Simulation summary

[rVV10] HfTiS4 (No. 164): unit-cell volume = 127.3 Å³, number of formula units Z = 1
[SevenNet-l3i5 (machine-learned potential)] BiPb2NbO6 (No. 25): volume of the unit cell = 177.5 Å³, number of atoms in the cell = 10